Simulation summary

Task: estimate the HSE06 result for MgHgTe2 [I-42d].
Answer: computed least direct gap 1.63 eV and computed band gap with spin-orbit coupling 1.35 eV